Computed values

orthorhombic silver metasilicate (P212121, #19)
functional: r2SCAN + spin-orbit coupling
remark: The undoped crystal's own electrons and holes change the coefficient by 10 μV/K or more up to 10¹⁹ per cm³ at 900 K, and the second set's often at heavier doping and lower temperature too. Those values, of which some even have their sign reversed, hang on the gap, and on giving electrons and holes the same relaxation time. r2SCAN usually makes a gap too narrow. HSE06 gives these bands a gap of 2.00 eV
intrinsic thermopower at 600 K: -689 μV/K
intrinsic thermopower at 900 K: -513 μV/K

hexagonal tungsten telluride (P-6m2, #187)
functional: r2SCAN + spin-orbit coupling
remark: The undoped crystal's own electrons and holes change the coefficient by 10 μV/K or more up to 10¹⁹ per cm³ at 900 K, and the second set's often at heavier doping and lower temperature too. Those values hang on the gap, and on giving electrons and holes the same relaxation time. r2SCAN usually makes a gap too narrow. HSE06 gives these bands a gap of 0.97 eV
Seebeck tensor component Saa at 600 K without doping: -36 μV/K
Seebeck tensor component Saa at 900 K without doping: -76 μV/K

WS2 (P-6m2)
functional: HSE06 + spin-orbit coupling
Seebeck tensor component Saa at 900 K without doping: -176 μV/K

rhombohedral YAg3Te3 (R-3, #148)
functional: r2SCAN + spin-orbit coupling
intrinsic thermopower at 600 K: 327 μV/K
intrinsic thermopower at 900 K: 302 μV/K